DFT results

Q: What does r2SCAN give for Mg6Zn3HgS2Te8 [Cm]?
A: The unit cell volume is 1208 Å³ and the number of atoms in the cell is 40.

Q: What does GFN1-xTB (tight binding) give for Zr4Se3S5 [Cm] (remark: doubtful: it relaxed to a cell whose proportions differ from the given one's by over 8%)?
A: The conventional cell volume is 547.0 Å³ and the number of formula units Z is 2.

Q: What does PBE give for Na2PbGeS4 [C2/m]?
A: The unit cell volume is 359.1 Å³, the number of atoms in the cell is 16 and the volume per atom is 22.44 Å³.

Task: estimate the r2SCAN result for ZrVCu2Ga4 [P4mm].
Answer: cell volume (Z = 1) 121.3 Å³

Q: What does r2SCAN+SOC give for LaYCu2 [P4/mmm]?
A: The unit cell volume is 89.64 Å³ and the number of formula units Z is 1.

Q: What does PBEsol give for KRb2InF4 [Pm]?
A: The cell volume (8 atoms) is 169.4 Å³ and the volume per atom is 21.18 Å³.

Task: estimate the r2SCAN result for LaTh2Ru3 [P2/c].
Answer: volume of the unit cell 540.0 Å³ and number of formula units Z 4

Task: estimate the r2SCAN result for titanium(IV) selenide [I41/amd].
Answer: unit-cell volume 275.5 Å³ and number of formula units Z 4

Task: estimate the r2SCAN+rVV10 result for NdPtAl3 [I4mm].
Answer: cell volume V 196.5 Å³ and number of formula units Z 2

Q: What does PBEsol give for Sc2InN3 [I4/mmm]?
A: The conventional cell volume is 139.5 Å³ and the number of formula units Z is 2.

Q: What does PBE give for LiPd [P-6m2]?
A: The volume of the unit cell (Z = 1) is 28.36 Å³ and the volume per atom is 14.18 Å³.

Task: estimate the MACE-MPA-0 (machine-learned potential) result for Hg4SSe3 [Cm].
Answer: volume of the conventional unit cell 481.1 Å³ and number of formula units Z 2